{"formula": "rutile ruthenium(IV) oxide", "xc": "revPBE", "volume of the conventional unit cell (Z = 2) [Å³]": 64.80, "volume per atom [Å³]": 10.80}